Simulation summary

With MACE-MPA-0 (machine-learned potential), we obtain for Ge₇C (Cm) a volume of the unit cell of 323.9 Å³ and a number of atoms in the cell of 16.
Calculations on MnNi₃Ge₂ (P2₁/m) with r2SCAN yield a volume of the conventional unit cell of 150.7 Å³ and a number of atoms in the cell of 12.
With PBEsol, we obtain for YTiCu₂ (P4/mmm) a volume of the unit cell (Z = 1) of 67.28 Å³ and a volume per atom of 16.82 Å³.
Calculations on In₄As₃P (P4̄3m) with LDA yield a unit cell volume of 213.6 Å³, a number of formula units Z of 1 and a volume per atom of 26.70 Å³.
Calculations on Hf₂ZrS₆ (R3̄) with SevenNet-0+D3(BJ) (machine-learned potential) yield a unit-cell volume (hexagonal axes) of 582.2 Å³, a number of atoms in the cell of 27 and a volume per atom of 21.56 Å³.
With r2SCAN, we obtain for La₄GeP₂Se (P1̄) a unit cell volume of 461.3 Å³, a number of atoms in the cell of 16 and a volume per atom of 28.83 Å³.
Calculations on CuFeC (Fdd2) with PBE yield a unit cell volume (Z = 16) of 452.6 Å³.
Calculations on Be8AlSn7As16 (I-4) with r2SCANh yield a unit cell volume (64 atoms) of 1393 Å³.
With r2SCAN, we obtain for ordered Hf₀.₆Zr₀.₄N (C2/m) a cell volume of 234.5 Å³ and a number of atoms in the cell of 20.
Calculations on Mg3Zn5O8 (Pm) with r2SCAN yield a unit cell volume (16 atoms) of 189.4 Å³.
With LDA, we obtain for Ni₃P (Pm3̄m) a unit cell volume (4 atoms) of 39.95 Å³ and a volume per atom of 9.987 Å³.
Calculations on ordered In₀.₇₅Ga₀.₂₅As (R3m) with PET-OMat-S (machine-learned potential) yield a unit cell volume (hexagonal axes, 24 atoms) of 677.3 Å³ and a volume per atom of 28.22 Å³.
With r2SCAN0+SOC, we obtain for Y2Si2O7 (Fd-3m) a cell volume (Z = 8) of 872.9 Å³ and a volume per atom of 9.919 Å³.
With TM, we obtain for Tl₂GaAl₂N₅ (I4̄m2) a unit-cell volume (Z = 2) of 262.1 Å³.
Calculations on TaPd₅Te (P4/mmm) with PBEsol yield a unit cell volume of 120.3 Å³ and a number of formula units Z of 1.
With r2SCAN, we obtain for LiFe₂P₂ (I4/mmm) a unit-cell volume (Z = 2) of 126.0 Å³.
With PBEsol, we obtain for WRu2Zn (Fm-3m) a cell volume of 221.8 Å³ and a number of atoms in the cell of 16.
With r2SCAN, we obtain for Sc₂US₄ (Cmcm) a unit-cell volume of 579.0 Å³ and a number of formula units Z of 4.
With r2SCAN, we obtain for hcp Mg (P6₃/mmc) a cell volume of 45.15 Å³ and a number of atoms in the cell of 2.
With MACE-MPA-0 (machine-learned potential), we obtain for ordered Cd₀.₅Zn₀.₅SiO₃ (R3) a unit-cell volume (hexagonal axes) of 321.5 Å³ and a number of atoms in the cell of 30.
With MACE-MPA-0 (machine-learned potential), we obtain for Sr₂AgP (R3̄m) a unit-cell volume (hexagonal axes) of 396.4 Å³ and a number of atoms in the cell of 12.
With r2SCAN+rVV10, we obtain for SrPd₄Sb₂ (P4₂/mnm) a volume of the conventional unit cell of 278.9 Å³ and a number of atoms in the cell of 14.
Calculations on Ca₂CO₄ (Pnma) with PBEsol yield a conventional cell volume of 336.7 Å³ and a number of formula units Z of 4.
Calculations on BiSiTe₃ (R3̄) with r2SCAN+rVV10 yield a cell volume V (hexagonal axes, Z = 6) of 1009 Å³.
Calculations on YTaN₂ (P6₃/mmc) with r2SCAN yield a unit-cell volume (Z = 2) of 96.40 Å³.
With PBEsol, we obtain for Co4Fe4Pd3PtNi4 (C2/m) a conventional cell volume of 381.2 Å³ and a number of atoms in the cell of 32.
With r2SCAN, we obtain for Rh3Ni (I4/mmm) (remark: doubtful) a volume of the unit cell of 104.6 Å³ and a number of formula units Z of 2.
With PBE, we obtain for Pt4GeSi (P-6m2) a volume of the unit cell of 93.58 Å³, a number of formula units Z of 1 and a volume per atom of 15.60 Å³.
With HSE06+D3(BJ), we obtain for AuAlSSe (Pm) a unit cell volume of 177.0 Å³ and a number of formula units Z of 2.
With r2SCAN+rVV10, we obtain for Rb₂Te₂ (P6̄2m) a unit cell volume (12 atoms) of 559.6 Å³ and a volume per atom of 46.63 Å³.
With PBE, we obtain for PbGa5P4 (R3m) a volume of the unit cell (hexagonal axes, Z = 3) of 689.9 Å³ and a volume per atom of 23.00 Å³.
Calculations on PbZrO3 (P4mm) with PBE yield a cell volume V of 74.80 Å³, a number of formula units Z of 1 and a volume per atom of 14.96 Å³.